Q: What does DFT-r2SCAN give for Rb3ZnH5 (I4/mcm, No. 140)?
A: The electron effective mass is 0.79 m_0.

Task: estimate the r2SCAN+rVV10 result for CrGeTe3 (R-3).
Answer: electron effective mass 0.43 m_0

Q: What does r2SCAN+rVV10 give for C6H5Cl2NaO4S (P21/c, No. 14)?
A: The electron effective mass is 5.30 m_0.

Task: estimate the DFT-r2SCAN result for KNaSmTaO5 (P4/nmm, No. 129).
Answer: electron effective mass 0.91 m_0

Q: What does DFT-r2SCAN give for BaCoN3 (C2/m, No. 12)?
A: The electron effective mass is 4.70 m_0.

Task: estimate the SOGGA11 result for Cs2HgPbSe4 (I-4).
Answer: electron effective mass 0.68 m_0

Task: estimate the DFT-HSE06 result for Cs2PtCl2Br2 (Pmm2, No. 25) (remark: doubtful).
Answer: electron effective mass 0.96 m_0

Task: estimate the r2SCAN+rVV10 result for C6H8O4Zn (P2/c, No. 13).
Answer: electron effective mass 3.50 m_0